First-principles data

Li on Zn's site in Mg3ZnTe4 in P-43m was studied in r²SCAN+rVV10 with HSE06 band edges (remark: further charges may be stable), where its unpaired electrons (charge 0) equals 1 and its unpaired electrons (charge -1) equals 0.00. The point defect In_i in Y3InO6 in R-3 was studied in r²SCAN with HSE06 band edges, where its unpaired electrons (charge +3) equals 0.00, its unpaired electrons (charge +1) equals 0.00, its unpaired electrons (charge -1) equals 0.00, its unpaired electrons (charge -2) equals 1 and its unpaired electrons (charge -3) equals 0.00. Within r²SCAN+rVV10 with HSE06 band edges, the point defect Cr_Y in RbYS2 in R-3m (remark: further charges may be stable) is found to have a unpaired electrons (charge +2) of 3, a unpaired electrons (charge 0) of 3 and a unpaired electrons (charge -1) of 4. The point defect C_O in calcite-type InBO3 was studied in r²SCAN with HSE06 band edges (remark: further charges may be stable), where its unpaired electrons (charge +4) equals 0.00, its unpaired electrons (charge +2) equals 0.00, its unpaired electrons (charge +1) equals 1, its unpaired electrons (charge 0) equals 0.00 and its unpaired electrons (charge -1) equals 1. Within r²SCAN with HSE06 band edges, the point defect Sr_i in SrMgF4 in Cmc2_1 (remark: further charges may be stable) is found to have a unpaired electrons (charge +2) of 0.00, a unpaired electrons (charge +1) of 1 and a unpaired electrons (charge 0) of 0.00. Si on B's site in calcite-type ScBO3 in R-3c was studied in r²SCAN with HSE06 band edges, where its unpaired electrons (charge +1) equals 0.00, its unpaired electrons (charge 0) equals 1 and its unpaired electrons (charge -1) equals 0.00. Within r²SCAN+rVV10 with HSE06 band edges, I vacancy in PtI3 in C2/c (site 8f at 0.13 0.43 0.14) is found to have a unpaired electrons (charge +1) of 0.00, a unpaired electrons (charge 0) of 1 and a unpaired electrons (charge -1) of 0.00. Within r²SCAN with HSE06 band edges, F vacancy in Ba2Mg3F10 in C2/m (site 4i at 0.26 0 0.72) is found to have a unpaired electrons (charge +1) of 0.00, a unpaired electrons (charge 0) of 1 and a unpaired electrons (charge -1) of 0.00. The point defect N_O in Y4Zr3O12 in P-1 (2i site at (0.17, 0.43, 0.57)) was studied in r²SCAN with HSE06 band edges, where its unpaired electrons (charge +3) equals 0.00, its unpaired electrons (charge +2) equals 1, its unpaired electrons (charge +1) equals 0.00 and its unpaired electrons (charge -1) equals 0.00. The point defect Vac_Cd in Cd5TeS4 in I-4m2 (4e site (0, 0, 0.19)) was studied in r²SCAN+rVV10 with HSE06 band edges (remark: further charges may be stable), where its unpaired electrons (charge 0) equals 0.00, its unpaired electrons (charge -1) equals 1 and its unpaired electrons (charge -2) equals 0.00. Within r²SCAN with HSE06 band edges, W on Nb's site in Ba2AlNbO6 in Fm-3m (remark: further charges may be stable) is found to have a unpaired electrons (charge +1) of 0.00, a unpaired electrons (charge 0) of 1, a unpaired electrons (charge -1) of 2 and a unpaired electrons (charge -2) of 3. Within r²SCAN+rVV10 with HSE06 band edges, the point defect Cs_Hg in CsLiHgS2 in Cmme is found to have a unpaired electrons (charge +1) of 0.00, a unpaired electrons (charge 0) of 1 and a unpaired electrons (charge -1) of 0.00. The point defect Bi_N in antiperovskite Mg3BiN was studied in r²SCAN with HSE06 band edges, where its unpaired electrons (charge +1) equals 1 and its unpaired electrons (charge 0) equals 0.00. Within r²SCAN with HSE06 band edges, interstitial S in MgS in R3m is found to have a unpaired electrons (charge +2) of 0.00, a unpaired electrons (charge +1) of 1, a unpaired electrons (charge 0) of 0.00 and a unpaired electrons (charge -2) of 0.00. The point defect Vac_Pb in Pb(OH)I in Pnma was studied in r²SCAN with HSE06 band edges, where its unpaired electrons (charge +2) equals 0.00, its unpaired electrons (charge 0) equals 0.00, its unpaired electrons (charge -1) equals 1 and its unpaired electrons (charge -2) equals 0.00. The point defect Pb_Bi in DyBi2O4I in P4/mmm was studied in r²SCAN with HSE06 band edges, where its unpaired electrons (charge +1) equals 0.00, its unpaired electrons (charge 0) equals 1 and its unpaired electrons (charge -1) equals 0.00. Within r²SCAN with HSE06 band edges, the point defect Co_Zn in hexagonal ZnSe is found to have a unpaired electrons (charge 0) of 3 and a unpaired electrons (charge -1) of 2. The point defect N_i in AlN in P4_2/mnm was studied in r²SCAN with HSE06 band edges, where its unpaired electrons (charge +2) equals 1, its unpaired electrons (charge +1) equals 2, its unpaired electrons (charge 0) equals 1, its unpaired electrons (charge -1) equals 0.00 and its unpaired electrons (charge -3) equals 0.00. Within r²SCAN with HSE06 band edges, Nb on Ce's site in CeSiO4 in I41/amd (remark: further charges may be stable) is found to have a unpaired electrons (charge +1) of 0.00 and a unpaired electrons (charge 0) of 1. In on Te's site in CuInTe2 in I-42d was studied in r²SCAN+rVV10 with HSE06 band edges (remark: further charges may be stable), where its unpaired electrons (charge 0) equals 1 and its unpaired electrons (charge -1) equals 0.00. Within r²SCAN+rVV10 with HSE06 band edges, the point defect N_S in Cu2MoS4 in P-42m is found to have a unpaired electrons (charge 0) of 1 and a unpaired electrons (charge -1) of 0.00. The point defect Vac_F in Y(CN2)F in P2_1/m was studied in r²SCAN with HSE06 band edges, where its unpaired electrons (charge +1) equals 0.00, its unpaired electrons (charge 0) equals 1 and its unpaired electrons (charge -1) equals 0.00. Within r²SCAN+rVV10 with HSE06 band edges, the point defect Be_Al in AgMg2AlSe4 in I-42m (remark: further charges may be stable) is found to have a unpaired electrons (charge 0) of 1 and a unpaired electrons (charge -1) of 0.00. Within r²SCAN with HSE06 band edges, the point defect Vac_Se in BiRuSe in P2_1/c is found to have a unpaired electrons (charge -1) of 1 and a unpaired electrons (charge -2) of 0.00.